Calculated properties

With r2SCAN+U and HSE06, we obtain for VCrCa$_2$O$_6$ in P2$_1$/c, #14 an ε(0) of 41. With r2SCANh, we obtain for Al₃GaLiP₃S₂ in #36 an ε(0) of 8.